Computed values

formula & symmetry & theory & result \\
\hline
Hf$_{2}$SnS$_{6}$ & P$\bar{3}$1m & PBE & volume of the conventional unit cell 245.9 Å³; number of formula units Z 1 \\
SrPbHf$_{2}$O$_{6}$ & P4/mmm & LDA & conventional cell volume 133.4 Å³; number of atoms in the cell 10 \\
Ag$_{2}$InVO$_{5}$ & P4mm & r2SCAN & cell volume V (Z = 1) 119.8 Å³ \\
LaSbO4 & I41/a & HSE06 & cell volume (24 atoms) 343.2 Å³ \\
LuPtPb & P$\bar{6}$2m & r2SCAN & conventional cell volume 196.4 Å³; number of formula units Z 3 \\
GdFe$_{2}$H$_{6}$ & F$\bar{4}$3m & r2SCAN & cell volume V 289.4 Å³; number of atoms in the cell 36 \\
CaZrP$_{2}$O$_{8}$ & C2/m & PBEsol & unit cell volume (24 atoms) 315.8 Å³; volume per atom 13.16 Å³ \\
Ta$_{2}$O$_{3}$ & R$\bar{3}$ & PBEsol & unit cell volume (hexagonal axes) 808.6 Å³; number of atoms in the cell 60; volume per atom 13.48 Å³ \\
LaSnAlTiO$_{6}$ & F$\bar{4}$3m & MACE-MPA-0 (machine-learned potential) & unit-cell volume 467.2 Å³; number of atoms in the cell 40 \\
RhBO3 & R-3c & r2SCAN & unit cell volume (hexagonal axes) 270.3 Å³; number of formula units Z 6 \\
HfZr$_{2}$PdNi$_{3}$As$_{4}$ & Pm & SevenNet-l3i5 (machine-learned potential) & unit cell volume (11 atoms) 184.9 Å³ \\
TaReTe4 & Pmmn & r2SCAN+rVV10 & volume of the unit cell 314.8 Å³; number of formula units Z 2 \\
PtPd2NiSi4 & Pm & PBEsol & unit-cell volume 111.9 Å³; number of atoms in the cell 8 \\
BaBiO$_{2}$I & I4mm & MACE-MPA-0 (machine-learned potential) & unit cell volume 249.6 Å³; number of formula units Z 2 \\
Ta2Se & P4/nmm & r2SCAN+D4 & unit-cell volume (6 atoms) 114.5 Å³ \\
K$_{4}$SSe & R$\bar{3}$m & r2SCAN & unit cell volume (hexagonal axes) 644.2 Å³; number of formula units Z 3 \\
Lu$_{2}$PtPd & Fm$\bar{3}$m & PBEsol & conventional cell volume (16 atoms) 310.7 Å³; volume per atom 19.42 Å³ \\
tungsten & Im$\bar{3}$m & PBEsol & unit-cell volume 31.42 Å³; number of atoms in the cell 2 \\
Cu$_{3}$VS$_{3}$Se & R3m & WC & cell volume (hexagonal axes) 473.8 Å³; number of formula units Z 3; volume per atom 19.74 Å³ \\
Mg$_{3}$In$_{2}$ & P$\bar{3}$m1 & PBEsol & unit cell volume 124.4 Å³; number of atoms in the cell 5 \\
CsNa$_{2}$CrS$_{4}$ & I$\bar{4}$2m & r2SCAN+rVV10 & conventional cell volume 433.4 Å³; number of atoms in the cell 16 \\
CdInSbS & R3m & MACE-MPA-0+D3(BJ) (machine-learned potential) & unit-cell volume (hexagonal axes, 12 atoms) 360.2 Å³ \\
Mg$_{2}$HfAl & P4/mmm & r2SCAN & conventional cell volume 78.14 Å³; number of formula units Z 1; volume per atom 19.54 Å³ \\
ordered KTa$_{0.5}$Nb$_{0.5}$O$_{3}$ & Fm$\bar{3}$m & SevenNet-0 (machine-learned potential) & unit-cell volume (40 atoms) 528.9 Å³ \\